Computed values

Calculations on CsRbLi2TiSe4 (space group P2) with PET-OMAD-S+D3(BJ) (machine-learned potential) yield a volume of the conventional unit cell of 236.8 Å³ and a number of atoms in the cell of 9.
Calculations on VMoC (space group I-4m2) with PET-OMAD-S (machine-learned potential) yield a volume of the conventional unit cell (12 atoms) of 139.1 Å³ and a volume per atom of 11.59 Å³.
With LDA, we obtain for CuScTe2 (space group I-42d) a volume of the conventional unit cell (16 atoms) of 462.8 Å³ and a volume per atom of 28.93 Å³.
Calculations on Hg4SnS3Te2 (space group R3m) with r²SCAN+rVV10 yield a volume of the conventional unit cell (hexagonal axes) of 724.3 Å³ and a number of formula units Z of 3.
With r²SCAN+rVV10, we obtain for IrSCl (space group R3m) a volume of the conventional unit cell (hexagonal axes) of 176.2 Å³, a number of formula units Z of 3 and a volume per atom of 19.58 Å³.
Calculations on Zr2TiVC4 (space group Pmmm) with PBE yield a volume of the conventional unit cell (Z = 1) of 91.43 Å³.
Calculations on SrIn4AgPd2 (space group Immm) with r2SCAN yield a volume of the conventional unit cell of 359.3 Å³ and a number of atoms in the cell of 16.
With PBEsol, we obtain for Eu2O2Se (space group P-3m1) a volume of the conventional unit cell (Z = 1) of 89.80 Å³.